{"compound": "Sr4InGa2", "space_group": "R-3m", "method": "DFT (r2SCAN)", "plasma energy ħω_p [eV]": 1.81, "rms electron group velocity at E_F [×10⁵ m/s]": 3.11, "product of electrical resistivity ρ and carrier mean free path λ [×10⁻¹⁶ Ω m²]": 53.0, "ω_p,min [eV]": 1.80, "ħω_p (max) [eV]": 1.82, "resistivity × MFP along the best axis [×10⁻¹⁶ Ω m²]": 52.6}
{"compound": "monoclinic Li1 O5 Si1 Ta1", "space_group": "P21/c, No. 14", "method": "DFT (r2SCAN)", "volumetric mass density [g/cm^3]": 5.15, "E_hull (compound itself excluded from the hull) [meV/atom]": -12, "E_coh [eV per atom]": 6.54}
{"compound": "rhombohedral In2 Ir2 Mg3", "space_group": "R-3m, No. 166", "method": "DFT (r2SCAN)", "product of resistivity and electron mean free path along the least favourable axis [×10⁻¹⁶ Ω m²]": 28.3}
{"compound": "tetragonal Co1 Pd3 Ti4", "space_group": "P4/mmm, No. 123", "method": "r2SCAN with spin–orbit coupling", "magnetocrystalline anisotropy energy per unit volume [MJ/m³]": 0.069, "E_MCA [meV per magnetic atom]": 0.017, "total spin magnetisation (μ₀M_spin) [T]": 0.09}
{"compound": "tetragonal Mo1 Pd1 Ta6", "space_group": "I4/mmm, No. 139", "method": "DFT (r2SCAN)", "CIELAB lightness L*": 82, "CIELAB a*": 1, "CIELAB b*": 3, "CIELAB chroma": 3}
{"compound": "orthorhombic Ca1 Cu1 Np1 Se3", "space_group": "Cmcm, No. 63", "method": "DFT (r2SCAN)", "effective density of states in the valence band at 300 K [cm⁻³]": 1.4e+19, "separation of the two highest valence bands in the VBM spin channel [eV]": 0.04, "energy separation between the spin-up and spin-down valence-band maxima [eV]": 0.98}
{"compound": "tetragonal ordered SrPt2Sn1.5Si0.5", "space_group": "P-4m2, No. 115", "method": "DFT (r2SCAN)", "ε′(633 nm)": -10, "imaginary permittivity ε″ at 633 nm": 13}
{"compound": "tetragonal Ge1 In2 S1", "space_group": "I-42d, No. 122", "method": "hybrid DFT (HSE06)", "theoretical band gap [eV]": 0.69}
{"compound": "Zr2TiN", "space_group": "Immm", "method": "phonons alone in r2SCAN, at 300 K", "electron mean free path λ at 300 K (r2SCAN, with any SOC correction) [nm]": 5.0, "ρ_ph(300 K) [μΩ cm]": 35.18}
{"compound": "orthorhombic Ba1 Cu1 O5 Tm2", "space_group": "Pnma, No. 62", "method": "r2SCAN+U", "electric field gradient (EFG) V_zz at barium nuclei [×10²¹ V/m²]": 11.4, "asymmetry parameter of the electric field gradient at Ba": 0.15, "unsigned quadrupole coupling constant (QCC) of Ba [MHz]": 64.8, "highest Ba NQR frequency [MHz]": 32.5, "electric field gradient (EFG) V_zz at copper nuclei [×10²¹ V/m²]": -13.4, "asymmetry parameter of the electric field gradient at Cu": 0.02}
{"compound": "cubic C1 Ge1 Mn3", "space_group": "Pm-3m, No. 221", "method": "DFT (r2SCAN)", "Mn 3d contribution to N(E_F) in states per eV per Mn atom": 0.85, "Ge 4s contribution to N(E_F) in states per eV per Ge atom": 0.024, "Ge 4p contribution to N(E_F) in states per eV per Ge atom": 0.37, "C 2p contribution to N(E_F) in states per eV per C atom": 0.13}
{"compound": "tetracalcium phosphate (Ca4O(PO4)2)", "method": "r2SCAN with spin–orbit coupling", "SOC-corrected r2SCAN band gap [eV]": 5.13}
{"compound": "cubic Fe2 Ga1 Ge1", "space_group": "Fm-3m, No. 225", "method": "revTPSS", "E_form [eV per atom]": -0.17}
{"compound": "monoclinic Al1 Cu1", "space_group": "C2/m, No. 12", "method": "DFT (r2SCAN)", "remark": "without LO-TO splitting", "top zone-centre optical mode [cm⁻¹]": 387}
{"compound": "orthorhombic Be1 Fe1 Si1", "space_group": "Fdd2, No. 43", "method": "hybrid DFT (HSE06)", "theoretical smallest direct gap [eV]": 1.64, "theoretical E_g (with SOC) [eV]": 1.52}
{"compound": "monoclinic Cs1 In3 Te4", "space_group": "C2/c, No. 15", "method": "hybrid DFT (HSE06)", "theoretical smallest direct gap [eV]": 1.63, "theoretical E_g (with SOC) [eV]": 1.51}
{"compound": "orthorhombic Co1 Dy1 Sn1", "space_group": "Pnma, No. 62", "method": "DFT-PBEsol", "bulk modulus B [GPa]": 101}
{"compound": "orthorhombic Sb2S3", "system": "vacancy on the Sb sublattice, site 4c at 0.03 0.25 0.17", "method": "r2SCAN+rVV10 with HSE06 band edges", "remark": "further charges may be stable", "transition level (3+/+) above E_v [eV]": 0.15, "transition level (3+/+) below E_c [eV]": 1.67, "transition level (+/3-) above E_v [eV]": 0.74, "transition level (+/3-) below E_c [eV]": 1.09}
{"compound": "C16H13BrO2", "space_group": "P21", "method": "r2SCAN+rVV10", "E above hull [meV/atom]": 227, "E_coh [eV per atom]": 5.11, "volumetric mass density [g/cm^3]": 1.69}
{"compound": "monoclinic Mn1 Se6 Tl2 U2", "space_group": "C2/m, No. 12", "method": "r2SCAN+rVV10", "mean atoms-in-molecules (AIM) basin volume for Tl [Å3]": 32.0, "mean atoms-in-molecules (AIM) basin volume for Mn [Å3]": 13.2, "mean atoms-in-molecules (AIM) basin volume for U [Å3]": 20.7, "mean atoms-in-molecules (AIM) basin volume for Se [Å3]": 33.8}
{"compound": "La2FeTe", "space_group": "R-3m", "method": "hybrid DFT (HSE06)", "magnetic moment per atom [μB per atom]": 0.12}
{"compound": "triclinic Ag2 Ba1 S3 Sn1 Te1", "space_group": "P1, No. 1", "method": "r2SCAN with spin–orbit coupling", "remark": "The undoped crystal's own electrons and holes change the coefficient by 10 μV/K or more up to 10¹⁸ per cm³ at 900 K, and the second set's often at heavier doping and lower temperature too. Those values hang on the gap, and on giving electrons and holes the same relaxation time. r2SCAN usually makes a gap too narrow. HSE06 gives these bands a gap of 1.31 eV", "σ/τ in the direction of maximum conductivity at zero doping and T = 600 K [×10¹⁸ per Ω m s]": 0.0014, "σ/τ in the direction of maximum conductivity at zero doping and T = 900 K [×10¹⁸ per Ω m s]": 0.042, "undoped conductivity-to-relaxation-time ratio in the second most conductive principal direction at 600 K [×10¹⁸ per Ω m s]": 0.0010, "undoped conductivity-to-relaxation-time ratio in the second most conductive principal direction at 900 K [×10¹⁸ per Ω m s]": 0.029, "electrical conductivity divided by relaxation time (undoped, third-best conducting axis, 600 K) [×10¹⁸ per Ω m s]": 0.00062, "electrical conductivity divided by relaxation time (undoped, third-best conducting axis, 900 K) [×10¹⁸ per Ω m s]": 0.017}
{"compound": "monoclinic Cu1 H4 O12 S2 Tb2", "space_group": "P21/c, No. 14", "system": "at 300 K", "method": "DFT (r2SCAN)", "κ_ph ∥ a [W/m-K]": 2.3}
{"compound": "hexagonal ordered TaSe1.5S0.5", "space_group": "P-6m2, No. 187", "method": "r2SCAN+rVV10", "distance between the nearest tantalum and sulfur atoms [angstrom]": 2.50, "distance between the nearest tantalum and selenium atoms [angstrom]": 2.59}
{"compound": "tetragonal Ag2 Au1 In1", "space_group": "P4/mmm, No. 123", "method": "SCAN+rVV10", "volume per atom [Å³ per atom]": 17.8}
{"compound": "orthorhombic Ba2 Ga3 Sn1", "space_group": "Pmm2, No. 25", "system": "Zn dopant on a Sn site, 1 in 4", "method": "r2SCAN+SOC", "density of electronic states g(E) within roughly 0.4 eV on either side of the Fermi level [states/eV per atom]": 0.486}
{"compound": "Co(HSeO3)2·2H2O", "space_group": "P21/c", "method": "r2SCAN+U+rVV10 and HSE06", "position of the strongest infrared absorption band [cm⁻¹]": 3184, "integrated molar absorption coefficient of the strongest IR band [km/mol]": 4050, "total infrared absorption intensity [km/mol]": 17254, "highest longitudinal-optic (LO) polar mode frequency [cm⁻¹]": 3549}
{"compound": "cubic Al2 Y1(210) surface", "space_group": "Fd-3m, No. 227", "method": "DFT (r2SCAN)", "surface energy [J/m^2]": 1.49}
{"compound": "BaCa2Zn2", "space_group": "Cmmm", "method": "DFT (r2SCAN)", "interband ε_2 at 3 eV": 3.9, "interband ε_2 at 5 eV": 2.8}
{"compound": "SrCaMgP2", "space_group": "Cmc21", "method": "HSE06 with spin–orbit coupling", "undoped Seebeck coefficient at 900 K in the density-of-states scattering model [μV K⁻¹]": -689}
{"compound": "trigonal Bi2 Ca2 Se5", "space_group": "P-3m1, No. 164", "system": "vacancy on the Ca sublattice", "method": "r2SCAN+rVV10 with HSE06 band edges", "acceptor level (0/-) above E_v [eV]": 0.01, "acceptor level (0/-) below E_c [eV]": 1.43, "double acceptor level (-/2-) above E_v [eV]": 0.05, "double acceptor level (-/2-) below E_c [eV]": 1.39}
{"compound": "V5Al3", "space_group": "I4/mmm", "method": "DFT (r2SCAN)", "interband ε_2 at 3 eV": 19, "interband ε_2 at 5 eV": 7.8}